DFT results

Within DFT (r2SCAN), Ba2Pd4ZnSn3 (space group P-4m2) is found to have a cell volume of 237.9 Å³, a number of atoms in the cell of 10 and a volume per atom of 23.79 Å³.